SCAN run on PbSn4Se5 [I4/mmm, No. 139] finished: unit cell volume = 549.1 Å³, number of atoms in the cell = 20
PBE+SOC run on rhodium metal finished: cell volume = 56.48 Å³, number of atoms in the cell = 4
r2SCAN+U+rVV10 run on CoInTeO5 [P1] finished: unit cell volume (16 atoms) = 196.6 Å³
CHGNet 0.3.0 (machine-learned potential) run on Nb3WO8 [Cmmm, No. 65] (remark: doubtful: it relaxed to a cell whose proportions differ from the given one's by over 8%) finished: volume of the unit cell (Z = 2) = 299.4 Å³, volume per atom = 12.48 Å³
PBE run on defect pyrochlore silver tantalate finished: unit cell volume = 1167 Å³, number of atoms in the cell = 80, volume per atom = 14.59 Å³
r2SCAN+rVV10 run on YNi2B2C [I4/mmm] finished: cell volume (Z = 2) = 128.0 Å³
HSE06 run on GaAlAs2 [Cm] finished: volume of the unit cell = 367.2 Å³, number of formula units Z = 4
optB88-vdW run on CoNiSe3 [R-3] finished: conventional cell volume (hexagonal axes, Z = 6) = 520.1 Å³, volume per atom = 17.34 Å³
r²SCAN run on NaCl-type lanthanum monoselenide finished: cell volume V (Z = 4) = 227.6 Å³, volume per atom = 28.45 Å³
r²SCAN run on orthorhombic BTO finished: unit cell volume = 130.2 Å³, number of atoms in the cell = 10
PBEsol run on Zr10MoW [P-1, No. 2] finished: volume of the conventional unit cell (12 atoms) = 250.6 Å³, volume per atom = 20.88 Å³
r²SCAN run on La2Ag3Cu [Pmm2, No. 25] finished: unit cell volume (6 atoms) = 143.4 Å³
PBEsol run on La2PdZn [P2_1/m, No. 11] finished: unit cell volume = 202.1 Å³, number of atoms in the cell = 8, volume per atom = 25.26 Å³
LDA run on Ge2Sb2Se2S3 [Cm, No. 8] finished: unit cell volume = 422.2 Å³, number of formula units Z = 2, volume per atom = 23.45 Å³
PBEsol run on CsHgN3O6 [R3, No. 146] finished: unit cell volume (hexagonal axes) = 510.0 Å³, number of formula units Z = 3, volume per atom = 15.45 Å³
r2SCAN+rVV10 run on magnesium fluorosilicate [R-3, No. 148] finished: unit-cell volume (hexagonal axes, Z = 6) = 575.5 Å³
SG4 run on ScInPo2 [P-3m1] finished: unit-cell volume (Z = 1) = 125.8 Å³
PBEsol run on PdAu3Cu4Sn4 [I4mm, No. 107] finished: unit cell volume = 419.2 Å³, number of formula units Z = 2
r²SCAN run on NbVRu3Si2 [R3m, No. 160] finished: volume of the conventional unit cell (hexagonal axes) = 306.0 Å³, number of formula units Z = 3
HSE06 run on Ba2Ca2Au4AsP3 [Cm] finished: cell volume (24 atoms) = 565.1 Å³
r²SCAN run on TaNiPt2 [Pmmn, No. 59] finished: cell volume = 115.8 Å³, number of atoms in the cell = 8
r²SCAN run on CuAsP [P2_1/c, No. 14] finished: volume of the conventional unit cell = 213.5 Å³, number of formula units Z = 4
TM run on PdNiO2 [R-3m, No. 166] finished: unit-cell volume (hexagonal axes, Z = 3) = 127.4 Å³
PBE run on V5Pd [F-43m, No. 216] finished: unit cell volume = 337.2 Å³, number of atoms in the cell = 24
r2SCAN+rVV10 run on Rh4SnBi [Pmn2_1, No. 31] finished: unit-cell volume (Z = 2) = 195.0 Å³
vdW-DF2 run on C15 ScIr2 [Fd-3m, No. 227] finished: volume of the conventional unit cell = 435.1 Å³, number of formula units Z = 8
r²SCAN run on IrRh2Ga3 [P4/mmm, No. 123] finished: volume of the conventional unit cell = 81.85 Å³, number of atoms in the cell = 6
r2SCAN+D3(BJ) run on WMoS4 [Pc, No. 7] finished: unit cell volume (12 atoms) = 214.7 Å³
HSE03 run on TiZnMg2 [P4/mmm, No. 123] finished: volume of the unit cell = 72.11 Å³, number of atoms in the cell = 4
PBEsol run on Hf4AuSnN2 [P-6m2, No. 187] finished: volume of the unit cell = 127.2 Å³, number of formula units Z = 1
SevenNet-0 (machine-learned potential) run on InAl2As2Sb [P3m1, No. 156] finished: unit cell volume (6 atoms) = 166.4 Å³
r²SCAN run on stannite-type Ag2ZnGeSe4 finished: unit cell volume = 397.4 Å³, number of atoms in the cell = 16